With DFT (r2SCAN), we obtain for rhombohedral GaAlP2 in No. 160 a unit cell volume (hexagonal axes, 12 atoms) of 244.4 Å³.

With PET-OMAD-S (machine-learned potential), we obtain for sudburyite (PdSb) in No. 194 a unit cell volume of 80.68 Å³ and a number of formula units Z of 2.

Calculations on tetragonal SMoO6 in No. 127 with PET-OMat-S (machine-learned potential) yield a unit cell volume (Z = 2) of 178.0 Å³.

With PET-OMat-S (machine-learned potential), we obtain for tetragonal LaMnAsBi in No. 139 a unit cell volume of 400.9 Å³ and a number of atoms in the cell of 16.

With r2SCAN+rVV10, we obtain for fluorite-type LaH2 in No. 225 a unit cell volume (Z = 4) of 180.0 Å³ and a volume per atom of 15.00 Å³.

Calculations on cubic Ba2FeTeO6 in No. 225 with DFT (PBEsol) yield a unit cell volume of 545.3 Å³, a number of formula units Z of 4 and a volume per atom of 13.63 Å³.

Calculations on tetragonal NaLa4Co2Zn2B2 in No. 139 with r2SCAN+rVV10 yield a unit cell volume (Z = 2) of 487.5 Å³.

Calculations on hexagonal HfMn2 in No. 194 with DFT (PBEsol) yield a unit cell volume (12 atoms) of 162.1 Å³.

With DFT (r2SCAN), we obtain for monoclinic La2NiCrO6 in No. 14 a unit cell volume (20 atoms) of 234.2 Å³.

Calculations on trigonal SrNiSO6 in No. 149 with DFT (r2SCAN) yield a unit cell volume (9 atoms) of 103.2 Å³ and a volume per atom of 11.47 Å³.

Calculations on tetragonal Fe5S4 in No. 87 with SOGGA yield a unit cell volume of 213.8 Å³ and a number of atoms in the cell of 18.

With DFT (PBEsol), we obtain for Ca8Pd5AuZn2 in Fmm2 a unit cell volume (64 atoms) of 1509 Å³.

With MACE-MPA-0 (machine-learned potential), we obtain for orthorhombic Li3TaO4 in No. 31 a unit cell volume (Z = 2) of 189.3 Å³.

Calculations on hexagonal InScN2 in No. 187 with DFT (PBEsol) yield a unit cell volume of 55.76 Å³, a number of formula units Z of 1 and a volume per atom of 13.94 Å³.

Calculations on tetragonal NaCl in No. 136 with AM05 yield a unit cell volume (8 atoms) of 257.2 Å³ and a volume per atom of 32.15 Å³.

Calculations on tetragonal NaLa(CN2)2 in No. 97 with DFT (r2SCAN) yield a unit cell volume of 204.5 Å³ and a number of formula units Z of 2.

Calculations on Ca3Al2Hf2SiO12 in I41/acd with DFT (r2SCAN) yield a unit cell volume (Z = 8) of 1918 Å³.

Calculations on tetragonal RbKP6 in No. 124 with DFT (r2SCAN) yield a unit cell volume of 518.6 Å³ and a number of formula units Z of 2.

Calculations on SnB2TiO6 in R-3 with WC yield a unit cell volume (hexagonal axes, 30 atoms) of 331.2 Å³.

With MACE-MPA-0 (machine-learned potential), we obtain for anatase-type SnO2 a unit cell volume (12 atoms) of 169.4 Å³.

Calculations on La3Sc2Ga3O12 garnet with r2SCANh yield a unit cell volume of 2115 Å³ and a number of atoms in the cell of 160.

With SevenNet-l3i5 (machine-learned potential), we obtain for monoclinic PtPdGeSi in No. 6 a unit cell volume (Z = 2) of 128.7 Å³.

Calculations on rhombohedral RbSn12Te12I in No. 148 with r2SCAN+rVV10 yield a unit cell volume (hexagonal axes) of 2588 Å³ and a number of atoms in the cell of 78.

With r2SCAN+U, we obtain for triclinic Li3FeNbO5 in No. 1 a unit cell volume of 93.20 Å³ and a number of formula units Z of 1.